At the r2SCAN+rVV10 level, Ba2Au3InSb4 [P-4m2] shows a quadrupole coupling size (In) of 173 MHz and a highest NQR line (In) of 28.8 MHz.

At the r²SCAN level, O in an interstitial position paired with Si-site Mg in 4H-CSi shows a transition level above valence band (+1/0) of 0.08 eV, a transition level above valence band (0/-1) of 0.65 eV and a transition level above valence band (-1/-2) of 2.01 eV.